DFT results

[r²SCAN+rVV10] CsRb2AuO (P4/mmm): formation enthalpy = -0.75 eV per atom
[DFT (r2SCAN)] Ba2Au4ZnGa3 (P-4m2): N(EF) including spin-orbit coupling = 0.59 per eV per atom
[hybrid DFT (HSE06)] ordered GaSb0.5P0.5 (P-4m2): computed band gap = 0.82 eV
[HSE06 + SOC] hexagonal germanium selenide: intrinsic carrier concentration at 300 K = 4.7e+17 cm^-3, intrinsic carrier concentration at 600 K = 8.3e+18 cm^-3, intrinsic carrier concentration at 900 K = 2.7e+19 cm^-3
[r²SCAN+rVV10] NaAgSn2I6 (R3): energy above hull (E_hull) = 35 meV per atom, cohesive energy of the solid = 2.62 eV per atom, theoretical density = 4.99 g/cc, spin-orbit-corrected formation energy per atom = -0.608 eV per atom
[r²SCAN+U] Sr3Sn2VO9 (C2/m): Curie–Weiss θ = -6.2 K
[DFT (r2SCAN)] Y2Rh3Al9 (C2/c): mean atomic volume = 16.6 Å^3/atom
[SevenNet-l3i5 (machine-learned potential)] YGa2AlN4 (Pm): lowest optical-branch frequency at the BZ center (negative for an imaginary mode) = 115.2 cm^-1
[DFT (r2SCAN)] calcium scandate (Cmcm): percentage lattice strain Δa/a at 1% volume dilatation = 0.32, relative change in lattice constant b (%) for a volume expansion of 1% = 0.30, Δc/c0 in percent at a ΔV/V0 of 1% = 0.38
[DFT (r2SCAN)] alpha-Fe6Ga5: largest phonon frequency in the Brillouin zone = 303 cm^-1, DOS-weighted average phonon frequency ωav = 179 cm^-1, θD (from mean phonon frequency) = 343 K, largest gap in the phonon spectrum = 0 cm^-1, vibrational energy at 0 K = 33.3 meV per atom, specific isochoric heat capacity cv at T = 298 K = 0.375 J/g·K
[DFT (r2SCAN)] V2Mo4Al3C3 (C2/c): electronic density of states at the Fermi level N(EF) = 0.69 per eV per atom
[DFT (PBEsol)] WRh2Cu, (100)-oriented film, thickness ≈ 8 Å, indexed as {110} in the underlying tetragonal cell, Ag substituted for the outermost Cu: N(E) within ~0.2 eV of EF = 1.008 states/eV per atom